Task: estimate the r2SCAN+U result for monoclinic CuNiO₈S₂ (P2₁/c).
Answer: ΔE_f -1.43 eV atom⁻¹

Q: What does r²SCAN give for Pd2Au3 (C2/c)?
A: The total magnetic moment per atom is 0.00 μB/atom.

Task: estimate the r2SCAN+U result for MgNiO3 (Pnma) (remark: has imaginary modes).
Answer: optical dielectric constant 16.3, optical refractive index 4.04, optical anisotropy Δn 0.753, optical reflectivity at photon energies below E_g 0.364, electronic dipole polarizability 8.76 Å³ per formula unit and highest polar longitudinal optical phonon frequency 696 cm-1

Task: estimate the r²SCAN result for tetragonal Ca₃Cs₄F₁₀ (I4/mmm).
Answer: volume 19.7 A^3/atom

Q: What does MACE-MPA-0+D3(BJ) (machine-learned potential) give for monoclinic Ag₂K₂Se₄Zr (C2/m)?
A: The volume is 24.6 A^3/atom.

Q: What does r²SCAN give for orthorhombic AsGa₄PSb₂ (Pmm2) (remark: without LO-TO splitting)?
A: The highest phonon wavenumber at q = 0 (without LO–TO splitting) is 328 cm-1.

Task: estimate the r²SCAN result for tetragonal AcCl₂NaO (P4/nmm).
Answer: volume 22.8 A^3/atom

Q: What does r2SCAN with HSE06 band edges give for a vanadium atom occupying a Cu lattice site in tetragonal CuOSeY (P4/nmm)?
A: The (-1/-2) defect level above the top of the valence band is 2.36 eV.

Task: estimate the r2SCAN with HSE06's shift result for a-TaAlOx (Ta:Al = 52:48) (remark: a learned potential made the glass).
Answer: theoretical optical gap E_opt from Tauc extrapolation 4.883 eV and refractive index at 633 nm 1.919

Q: What does HSE06 give for Sn on Si's site next to interstitial H in diamond cubic Si (Fd-3m)?
A: The E_b (positive means attraction) for Fermi energy at the valence band edge is 0.01 eV, the E_b (positive means attraction) for Fermi energy at mid-gap is 0.01 eV, the E_b (positive means attraction) for Fermi energy at the conduction band edge is 0.22 eV and the E_b (positive means attraction) for neutral defects is 0.16 eV.

Task: estimate the r2SCAN with spin–orbit coupling result for Mn2Pd9Bi (P4/mmm).
Answer: spin contribution to the magnetization 0.62 T

Task: estimate the HSE06 result for monoclinic Cs₃K₂P₄ (C2/m).
Answer: magnitude of the largest P magnetic moment within atomic spheres 0.11 μ_B